| compound | symmetry | case | functional | remark | result |
|---|---|---|---|---|---|
| yttrium vanadate | #141 | Vac_Y migration, ion charge: 3, path: the easiest | HSE06 on a learned potential's paths | - | migration energy 2.40 eV |
| cuprite red copper oxide | #224 | carbon hopping between interstitial positions, neutral | HSE06 hybrid DFT | In r2SCAN the search met a form with two or more host atoms on other elements' sites, 1.3 eV under the path's top | 3D migration barrier 2.17 eV |
| ordered zincblende InGaAs2 | #115 | chromium hopping between interstitial positions, +1 charge state, unpaired electrons: 5 | r2SCAN meta-GGA | - | barrier to migration along the (0 0 1) plane 0.38 eV; upper limit of the migration energy for three-dimensional diffusion 0.51 eV |
| zircon-type ZrSiO4 | #141 | tantalum hopping between interstitial positions, +2 charge state, unpaired electrons: 1 | HSE06 hybrid DFT | - | migration barrier along [0 0 1] 0.35 eV |
| wurtzite aluminium nitride | #186 | nickel hopping between interstitial positions, neutral | r2SCAN meta-GGA | - | barrier to migration along the (0 0 1) plane 0.94 eV; upper limit of the migration energy for three-dimensional diffusion 2.10 eV |
| zircon-type hafnium(IV) silicate | - | migration of the N_O–V_O pair, -1 charge state | r2SCAN meta-GGA | At the highest saddle the closed shell isn't the lowest electronic state; this method missed its lab check | migration barrier along [0 1 0] 4.04 eV |
| zincblende gallium monophosphide | - | helium hopping between interstitial positions, neutral | RPA+ on r²SCAN's orbitals | - | 3D migration barrier 0.78 eV |
| Cu2CoSiS4 | #121 | V_Cu migration, ion charge: 1, path: the easiest | r²SCAN on a learned potential's paths | - | migration energy 0.89 eV |
| RbI | - | I migration by the vacancy mechanism, rock-salt, charge +1 | HSE06 hybrid DFT | - | migration barrier for the shortest hop (5.23 Å) 0.59 eV |
| rutile tin(IV) oxide | - | migration of the Si_Sn–V_Sn pair, -4 charge state | RPA+ on HSE06's orbitals | r2SCAN's value in the smaller cell, where this and the later corrections are taken, differs from the larger cell's by 0.28 eV; this method missed its lab check | migration barrier along [0 0 1] 2.19 eV |
| Al2O3 | R-3c | Fe migration by the interstitial mechanism, corundum, charge +3, unpaired electrons: 1 | HSE06 hybrid DFT | 1 of the search's elastic bands or relaxations gave no result, which could hide a lower path; If the spin changes on the way, to 3 unpaired electrons, the barrier in r2SCAN in the smaller cell could be as low as 3.35 eV; If the spin changes on the way, to 5 unpaired electrons, the barrier in r2SCAN could be as low as 2.87 eV; In HSE06 the form with 5 unpaired electrons is 0.38 eV lower, and its own barrier is 2.80 eV | migration barrier along [0 0 1] 3.62 eV |
| ZnTe | F-43m | N migration by the interstitial mechanism, zinc-blende, charge -1 | r2SCAN meta-GGA | The final single points moved r2SCAN's barrier by +0.13 eV, so it depends on the k-points, or on which electronic state a run finds | 3D migration barrier 0.80 eV |
| monoclinic zirconium(IV) oxide | - | hydrogen hopping between interstitial positions, +1 charge state | CCSD(T) embedded in RPA+ | this method missed its lab check | hopping barrier within the (1 0 0) plane 0.50 eV |
| zincblende zinc monoselenide | #216 | gold hopping between interstitial positions, +1 charge state | r2SCAN meta-GGA | - | 3D migration barrier 0.36 eV |
| A15 V3Ge | Pm-3n | V migration by the interstitial mechanism, path: the easiest | r²SCAN on a learned potential's paths | - | migration energy 0.07 eV |
| CdTe | F-43m | Pt migration by the interstitial mechanism, zinc-blende, charge 0 | HSE06 hybrid DFT | - | 3D migration barrier 0.53 eV |
| TlIn5S6 | #11 | sulfur hopping between interstitial positions, path: the easiest | r²SCAN+rVV10 on a learned potential's paths | - | migration energy 1.49 eV |
| magnesium tetraphosphide | #14 | magnesium hopping between interstitial positions, ion charge: 2, path: the easiest | r²SCAN on a learned potential's paths | - | migration energy 0.61 eV |
| rutile germanium(IV) oxide | - | migration of the Y_Ge–V_Ge pair, -5 charge state | RPA+ on r²SCAN's orbitals | The guest and the vacancy have formal charges of one sign, so they may repel, and be kept together only by the definition; this method missed its lab check | hopping barrier within the (1 1 0) plane 2.65 eV |